Simulation summary

| Formula | Theory | Remark | Total thermal conductivity (600 K) [W/(m K)] |
|---|---|---|---|
| B13Si8Zr79 metallic glass | r2SCAN | a learned potential made the glass; this method failed its lab check | 9.05 |